r2SCAN with HSE06 band edges predicts that N_O in double perovskite Ba₂YSbO₆ in Fm3̄m, No. 225 has a unpaired electrons (charge +1) of 2, a unpaired electrons (charge 0) of 1 and a unpaired electrons (charge -1) of 0.00.
r2SCAN with HSE06 band edges gives P_Si in K₂Ca₆Si₄O₁₅ in P2/c, No. 13 (on the 4g position, fractional coordinates 0.27, 0.25, 0.93) a unpaired electrons (charge +1) of 0.00, a unpaired electrons (charge 0) of 1 and a unpaired electrons (charge -1) of 0.00.